Crystal & Space group & Method & Result \\
\hline
NiHg$_3$ & #67 & r2SCAN & unit cell volume 1361 Å³; number of atoms in the cell 64 \\
In$_3$GaPAs$_3$ & #25 & PET-OMAD-S (machine-learned potential) & unit cell volume 208.7 Å³; number of formula units Z 1; volume per atom 26.09 Å³ \\
KSnAs & #164 & r²SCAN+rVV10 & unit cell volume (6 atoms) 186.4 Å³ \\
InSbNAs & #156 & PBE & unit cell volume (4 atoms) 93.46 Å³; volume per atom 23.36 Å³ \\
CePt$_2$Sn & #194 & r2SCAN & unit cell volume (8 atoms) 169.8 Å³ \\
CsRbSnBr$_6$ & #216 & PBE & unit cell volume 1376 Å³; number of formula units Z 4; volume per atom 38.21 Å³ \\
Ni6V2O9 & P-1 & HSE06 & unit cell volume 163.0 Å³; number of formula units Z 1 \\
ZrAuCuIn & F-43m & rSCAN & unit cell volume (Z = 4) 287.8 Å³ \\
SbSCl & C2/m & r²SCAN+D3(BJ) & unit cell volume 306.4 Å³; number of atoms in the cell 12 \\
ZrAuAl & #216 & LDA & unit cell volume 239.0 Å³; number of formula units Z 4 \\
Ba$_2$SnPbHf$_4$O$_{12}$ & #25 & MACE-MPA-0 (machine-learned potential) & unit cell volume 295.2 Å³; number of formula units Z 1; volume per atom 14.76 Å³ \\
Ni7PtAl4 & Pm & HSE06 & unit cell volume 140.2 Å³; number of atoms in the cell 12 \\
SeO$_2$ & #87 & r²SCAN+rVV10 & unit cell volume (48 atoms) 1027 Å³ \\
LaCu$_2$Si$_2$ & #139 & r2SCAN & unit cell volume 170.4 Å³; number of formula units Z 2 \\
omega-phase Ti & - & GFN1-xTB (tight binding) & unit cell volume (3 atoms) 54.79 Å³ \\
V$_{10}$AgAu & #12 & MACE-MPA-0 (machine-learned potential) & unit cell volume (24 atoms) 338.7 Å³; volume per atom 14.11 Å³ \\
AlInSe$_2$Te & #160 & PBE+D3(BJ) & unit cell volume (hexagonal axes, 15 atoms) 368.3 Å³ \\
AgAuCl$_2$ & #166 & PBEsol & unit cell volume (hexagonal axes) 240.9 Å³; number of atoms in the cell 12 \\
Pd$_7$Te$_3$ & #12 & r2SCAN & unit cell volume 358.4 Å³; number of atoms in the cell 20 \\
Ta2Nb4SbS7 & Pm & r2SCAN & unit cell volume 290.2 Å³; number of formula units Z 1; volume per atom 20.73 Å³ \\
SbBr4Cl & Pmmn & r²SCAN+D4 & unit cell volume (12 atoms) 429.1 Å³; volume per atom 35.76 Å³ \\
PrSc$_{15}$In$_{16}$S$_{48}$ & #1 & HSE06+D3 & unit cell volume (80 atoms) 1809 Å³; volume per atom 22.61 Å³ \\
NaBiHf$_2$O$_6$ & #44 & SCAN+rVV10 & unit cell volume 257.5 Å³; number of atoms in the cell 20 \\
Sc3Tl2InTe6 & C2/m & BEEF-vdW & unit cell volume (Z = 2) 790.2 Å³ \\